[DFT-LDA] BaCu4Sb2 (Cmmm): cell volume V (Z = 2) = 276.4 Å³
[DFT (PBE)] SnSi2 (P3m1): cell volume V = 300.5 Å³, number of atoms in the cell = 12
[r2SCAN meta-GGA] Sc3B5C (P-62m): cell volume V = 86.85 Å³, number of formula units Z = 1
[BLYP] Tl2SnPbBr6 (R3): cell volume V (hexagonal axes) = 1269 Å³, number of formula units Z = 3
[HSE06 hybrid DFT] Au3Cu5 (Cmmm): cell volume V (16 atoms) = 226.5 Å³, volume per atom = 14.15 Å³
[r2SCAN meta-GGA] RhIrO4 (Cmmm): cell volume V = 126.1 Å³, number of formula units Z = 2
[HSE06 hybrid DFT] Cu2GaAlS3Se (P1): cell volume V = 156.6 Å³, number of formula units Z = 1
[PET-OMat-S+D3(BJ) (machine-learned potential)] Cs2SCl4Br2 (I4/mmm): cell volume V (18 atoms) = 560.4 Å³
[r2SCAN meta-GGA] Ti3Pd2In2 (R-3m): cell volume V (hexagonal axes, Z = 3) = 367.5 Å³
[r²SCAN+D3(BJ)-ATM] baddeleyite-type NbNO (P21/c): cell volume V = 127.9 Å³, number of atoms in the cell = 12
[r2SCAN meta-GGA] BaMgMoO5 (P-1): cell volume V = 523.2 Å³, number of formula units Z = 4
[PBE+D3(BJ)] Mo3WO8 (P-6m2): cell volume V = 137.4 Å³, number of formula units Z = 1
[HSE06 hybrid DFT] MnTl12 (Im-3): cell volume V = 767.3 Å³, number of atoms in the cell = 26, volume per atom = 29.51 Å³
[r2SCAN meta-GGA] Na4CuP2 (R-3m): cell volume V (hexagonal axes) = 497.6 Å³, number of atoms in the cell = 21, volume per atom = 23.70 Å³
[r2SCAN meta-GGA] CaPt2As2 (P4/nmm): cell volume V (Z = 2) = 192.6 Å³, volume per atom = 19.26 Å³
[SevenNet-l3i5 (machine-learned potential)] Ta2VIr3Rh3Co3 (P-1): cell volume V = 166.7 Å³, number of atoms in the cell = 12, volume per atom = 13.90 Å³
[DFT (PBEsol)] MnGe2 (I4/mmm): cell volume V (6 atoms) = 80.55 Å³, volume per atom = 13.43 Å³
[BEEF-vdW] La12AlSn3 (P4/mmm): cell volume V (Z = 1) = 516.6 Å³, volume per atom = 32.29 Å³
[PET-MAD-S 1.6 (machine-learned potential)] TaMo2 (Fmmm): cell volume V = 196.8 Å³, number of formula units Z = 4
[GAM] Ta2V3 (Fmmm): cell volume V = 311.7 Å³, number of formula units Z = 4
[DFT (PBE)] NbW3CrN5 (P3m1): cell volume V (10 atoms) = 101.1 Å³
[PET-OMat-S (machine-learned potential)] Pd2Ni2GeTa (P4mm): cell volume V = 88.10 Å³, number of formula units Z = 1
[HSE06 hybrid DFT] In2Se (C2/m) (remark: doubtful: this method may have relaxed the cell to another structure than the given one): cell volume V (12 atoms) = 343.0 Å³
[PBE0] Ba2LaCu2NbO8 (I4/mcm): cell volume V = 757.7 Å³, number of atoms in the cell = 56